DFT (r2SCAN) gives RuZnO4 (P2/c, no. 13) an energy above hull of 45 meV/atom, a cohesive energy of 4.31 eV/atom and a density of 6.01 g/cm³.